Simulation summary

According to r2SCAN+rVV10 with HSE06 band edges, the point defect Hᵢ in β-tellurium dioxide (Pbca) (at the chemical potential limit most favorable to the defect) (remark: further charges may be stable) has a formation energy with Fermi level in mid gap of 0.43 eV.
According to r2SCAN with spin–orbit coupling, electrons as charge carriers in silver thioarsenite (Ag₃AsS₃) (R3c) has a highest power factor over relaxation time (with a coefficient of at least 100 microvolt per K, 300 K) of 16 ×10¹⁰ W/(m K² s).